| crystal | symmetry | functional | remark | result |
|---|---|---|---|---|
| In3Al2N3P2 | Cm | r²SCAN+D3(BJ)-ATM | - | volume of the conventional unit cell (20 atoms) 331.1 Å³; volume per atom 16.56 Å³ |
| Au5Ni | P4/mmm | LDA | - | volume of the conventional unit cell 93.16 Å³; number of formula units Z 1 |
| InZn<sub>3</sub>LuO<sub>6</sub> | No. 160 | PBEsol | - | conventional cell volume (hexagonal axes) 427.0 Å³; number of formula units Z 3 |
| Ni<sub>8</sub>GdP<sub>5</sub> | No. 59 | PBE+U | - | unit-cell volume 351.1 Å³; number of atoms in the cell 28 |
| AlYO3 | P3m1 | BLYP | doubtful: it relaxed to a cell whose proportions differ from the given one's by over 8% | volume of the conventional unit cell (5 atoms) 67.77 Å³; volume per atom 13.55 Å³ |
| InZnZr<sub>2</sub> | No. 47 | PBEsol | - | unit cell volume (4 atoms) 78.15 Å³ |
| SnZn<sub>2</sub>BaGe | No. 44 | PBEsol | - | unit cell volume 230.0 Å³; number of formula units Z 2; volume per atom 23.00 Å³ |
| NiCoFe<sub>10</sub> | No. 2 | r2SCAN | - | unit cell volume (12 atoms) 138.9 Å³ |
| MnLi<sub>6</sub>Cl<sub>8</sub> | No. 225 | RPBE | - | conventional cell volume 1204 Å³; number of atoms in the cell 60 |
| GaIn<sub>2</sub>As<sub>3</sub> | No. 156 | LDA | - | unit-cell volume 153.5 Å³; number of atoms in the cell 6 |
| CdPtNiZn | I-4m2 | PBEsol | - | unit cell volume 114.3 Å³; number of formula units Z 2 |
| Sn4SSeTe2 | No. 25 | HSE06 | - | volume of the conventional unit cell 235.6 Å³; number of atoms in the cell 8; volume per atom 29.45 Å³ |
| Cd2Hg2ZnSe5 | R3m | PET-MAD-S 1.6 (machine-learned potential) | - | unit cell volume (hexagonal axes, 30 atoms) 838.8 Å³ |
| PdIrMn<sub>6</sub> | No. 187 | PBEsol | - | cell volume V (8 atoms) 90.53 Å³ |
| Sn<sub>2</sub>HgZnO<sub>6</sub> | No. 146 | SevenNet-l3i5+D3(BJ) (machine-learned potential) | - | unit cell volume (hexagonal axes, 30 atoms) 370.6 Å³ |
| W<sub>2</sub>VNi<sub>3</sub>O<sub>12</sub> | No. 13 | r2SCAN | - | volume of the conventional unit cell 364.0 Å³; number of atoms in the cell 36 |